DFT results

[r2SCAN, harmonic, at constant volume] CCaN₂Nb₂ (P6₃/mmc): C_v (r2SCAN, harmonic, T = 298 K) = 114.0 J/(mol K)
[r2SCAN, harmonic, at constant volume] O₂Ru (Pa3̄): C_v (r2SCAN, harmonic, T = 298 K) = 52.5 J/(mol K) [lab value: O2Ru (P42/mnm): heat capacity = 56.5 J/(mol K) (298 K)]
[r2SCAN+rVV10, harmonic, at constant volume] PTiV (Pnma): C_v (r2SCAN, harmonic, T = 298 K) = 62.7 J/(mol K)
[r2SCAN+rVV10, harmonic, at constant volume] Ag₂GeHgSe₃Te (Cm): C_v (r2SCAN, harmonic, T = 298 K) = 192.8 J/(mol K)